Calculated properties

compound, symmetry, theory, refractive index at long wavelengths, electronic permittivity, refractive index at 589 nm, birefringence at long wavelengths, birefringence at 589 nm, Abbe number
BaLaTcN4, P21/m, r2SCAN shifted to the HSE06 gap, 2.46, 6.05, 2.62, 0.121, 0.143, 11